Simulation summary

## Ag2HgSiTeS3 in Cm
r²SCAN+rVV10 results
formation energy: -0.32 eV/atom

## KPdPS4 in P42/mnm
r²SCAN+rVV10 results
rms displacement at 298 K (K, c): 0.173 Å
rms displacement at 298 K (K, perpendicular to c): 0.216 Å
rms displacement at 298 K (Pd, c): 0.156 Å
rms displacement at 298 K (Pd, perpendicular to c): 0.155 Å
rms displacement at 298 K (P, c): 0.152 Å
rms displacement at 298 K (P, perpendicular to c): 0.167 Å